Simulation summary

formula; symmetry; theory; result
wolframite nickel tungsten oxide; -; DFT-r2SCAN; "cell volume V 127.8 Å³; number of formula units Z 2"
Sn4Ge3Pb3; #160; DFT-r2SCAN; unit cell volume (hexagonal axes, Z = 3) 1000 Å³